Computed values

r2SCAN+U run on Tutton's salt Cs2Fe(SO4)2·6H2O (010), O-terminated, with OH beneath finished: surface energy per unit area = 0.3 J m⁻²
DFT-r2SCAN run on lutetium silicide LuSi (space group Cmcm, orthorhombic) finished: V/N = 20 Å3/atom